First-principles data

the calcium tin sulfide Ca2SnS3 [P-3m1, no. 164] was studied in r2SCAN, where its E_form equals -1.74 eV atom⁻¹.

Within PET-OMAD-S (machine-learned potential), sulvanite-type copper vanadium telluride is found to have an E_form of -0.17 eV atom⁻¹.

Si3GeSn2 [P3m1, no. 156] was studied in PET-OMat-S (machine-learned potential), where its E_form equals 0.13 eV atom⁻¹.

Within r2SCAN, anti-ThCr2Si2-type BiLa2O2 is found to have an E_form of -2.93 eV atom⁻¹.

Within LDA, In5N2P3 [R3m] (remark: doubtful: it includes the strain energy of another functional's geometry) is found to have an E_form of -0.09 eV atom⁻¹.

the cesium molybdenum bromide CsMoBr4 [P2/m, no. 10] was studied in r2SCAN, where its E_form equals -1.25 eV atom⁻¹.

Within r2SCAN, the silver magnesium palladium fluoride AgMgPdF6 [C2/c, no. 15] is found to have an E_form of -2.17 eV atom⁻¹.

Within PBEsol, Ga5In3N5As3 [Pmm2, no. 25] is found to have an E_form of -0.10 eV atom⁻¹.

Within r2SCAN, Al2PtIrFe2Ti2 [P-4m2, no. 115] is found to have an E_form of -0.77 eV atom⁻¹.

PbSnO3 [Cmcm] was studied in PBEsol, where its E_form equals -1.46 eV atom⁻¹.

Within WC, ordered GaAs0.6Sb0.4 [Imm2, no. 44] is found to have an E_form of -0.23 eV atom⁻¹.

the lithium nickel oxide Li2NiO3 [Fddd, no. 70] was studied in r2SCAN+U, where its E_form equals -1.60 eV atom⁻¹.

the cesium indium oxide Cs2In4O7 [P-31m, no. 162] was studied in r2SCAN, where its E_form equals -1.74 eV atom⁻¹.

Within r2SCAN, the magnesium titanium oxide Mg2Ti3O8 [P63mc, no. 186] is found to have an E_form of -3.21 eV atom⁻¹.

the lanthanum scandium germanide La3Sc2Ge3 [P63/mcm, no. 193] was studied in r2SCAN, where its E_form equals -0.78 eV atom⁻¹.

Within r2SCAN, YNiIn2 [Cmcm] is found to have an E_form of -0.54 eV atom⁻¹.